First-principles data

r2SCAN shifted to the HSE06 gap predicts that AuInZrS3 (Cmcm) has a theoretical onset–gap separation (E_onset − E_gap) of 0.26 eV, a direct optical absorption onset E_onset at 10 μm⁻¹ of 1.03 eV, an optical absorption coefficient for vertical transitions at a wavelength of 589 nm of 55 per μm and an ideal solar cell efficiency η (thickness L = 0.5 μm, direct absorption) of 16.3 %. r2SCAN shifted to the HSE06 gap predicts that CuCd2InS4 (I-42m) has a theoretical onset–gap separation (E_onset − E_gap) of 0.05 eV, a direct optical absorption onset E_onset at 10 μm⁻¹ of 2.86 eV, an optical absorption coefficient for vertical transitions at a wavelength of 589 nm of 6.3 per μm and an ideal solar cell efficiency η (thickness L = 0.5 μm, direct absorption) of 30.8 %. r2SCAN shifted to the HSE06 gap with spin–orbit coupling gives Cs2PbICl3 (I4mm) a theoretical onset–gap separation (E_onset − E_gap) of 0.00 eV, a direct optical absorption onset E_onset at 10 μm⁻¹ of 3.64 eV, an optical absorption coefficient for vertical transitions at a wavelength of 589 nm of 0.00 per μm and an ideal solar cell efficiency η (thickness L = 0.5 μm, direct absorption) of 15.1 %. r2SCAN+U shifted to the HSE06 gap gives CrVMo2O6 (R3) a theoretical onset–gap separation (E_onset − E_gap) of 0.01 eV, a direct optical absorption onset E_onset at 10 μm⁻¹ of 2.51 eV, an optical absorption coefficient for vertical transitions at a wavelength of 589 nm of 3.0 per μm and an ideal solar cell efficiency η (thickness L = 0.5 μm, direct absorption) of 20.5 %.